DFT results

compound & symmetry & functional & lowest optical phonon at the zone centre (negative if imaginary) [cm⁻¹] & mean linear thermal expansion coefficient at 300 K [10⁻⁶/K] & mean Grüneisen parameter at 300 K & heat capacity at constant pressure at 300 K [J/(mol K)] & entropy at 298.15 K [J/(mol K)] \\
\hline
cubic SnAgY$_{2}$ & Fm-3m & PBEsol & 73.03 & 12.92 & 1.678 & 101.72 & 184.96 \\